First-principles data

Crystal	Symmetry	Theory	Remark	Result
Sr2Cu3Al	Cm	N12	-	unit cell volume (12 atoms) 256.3 Å³
monoclinic C16H8Br2P2O2	P2_1/c, no. 14	r2SCAN+rVV10	doubtful: the cells may differ in a second way, such as a distortion that only some of them made, so their differences needn't come from the stated change	unit cell volume (60 atoms) 682.7 Å³; volume per atom 11.38 Å³
triclinic Lu(SeO3)F	P-1, no. 2	r²SCAN	-	unit cell volume (12 atoms) 186.1 Å³; volume per atom 15.51 Å³
tetragonal MnCo7	P4/mmm, no. 123	PET-OMat-S (machine-learned potential)	-	unit cell volume (Z = 1) 88.43 Å³
monoclinic C24H10Cl4N2	C2/c, no. 15	r2SCAN+rVV10	-	unit cell volume (160 atoms) 1853 Å³
tetragonal TaWGe4	P4/mmm, no. 123	r²SCAN	-	unit cell volume 93.25 Å³; number of formula units Z 1; volume per atom 15.54 Å³
hexagonal V4BP3	P6_3/mmc, no. 194	r²SCAN	-	unit cell volume (16 atoms) 197.8 Å³; volume per atom 12.36 Å³
monoclinic C4H6N8S2	P2_1/c, no. 14	r2SCAN+rVV10	-	unit cell volume (Z = 4) 868.0 Å³
orthorhombic Fe6Ga3AlV2	Immm, no. 71	MACE-MPA-0 (machine-learned potential)	-	unit cell volume 288.4 Å³; number of atoms in the cell 24
CuPt-ordered InGaSb2	R3m	PET-OMAD-S (machine-learned potential)	-	unit cell volume (hexagonal axes) 379.0 Å³; number of atoms in the cell 12; volume per atom 31.58 Å³
RaTiO3	Cmc21	r²SCAN	-	unit cell volume (20 atoms) 389.4 Å³
monoclinic KEu(SeO3)2	C2/c, no. 15	r²SCAN	-	unit cell volume (40 atoms) 650.4 Å³
cubic CsI (cesium iodide)	Fm-3m, no. 225	r²SCAN	-	unit cell volume (8 atoms) 472.2 Å³
tetragonal LaIrSiP	P4/nmm, no. 129	HSE	-	unit cell volume (8 atoms) 158.2 Å³
monoclinic In2SnCl2Br2	C2/m, no. 12	rVV10	-	unit cell volume 456.1 Å³; number of atoms in the cell 14
monoclinic SnGeSSe	P2/m, no. 10	MS-B86bl	-	unit cell volume 187.5 Å³; number of atoms in the cell 8